Calculated properties

## ZrNbMn [I4mm]
r²SCAN results
Im ε_inter at ħω = 3 eV: 16
Im ε_inter at ħω = 5 eV: 12

## Ti₂CuBi₃ intermetallic [P4̄m2]
r²SCAN results
Im ε_inter at ħω = 3 eV: 23
Im ε_inter at ħω = 5 eV: 9.1

## Zr2O [P42/mnm]
r²SCAN results
Im ε_inter at ħω = 3 eV: 16
Im ε_inter at ħω = 5 eV: 9.2

## HfRhPdPt intermetallic [Pmmm]
r²SCAN results
Im ε_inter at ħω = 0.5 eV: 22
Im ε_inter at ħω = 0.75 eV: 27
Im ε_inter at ħω = 1 eV: 22
Im ε_inter at ħω = 1.25 eV: 18
Im ε_inter at ħω = 1.5 eV: 15
Im ε_inter at ħω = 2 eV: 23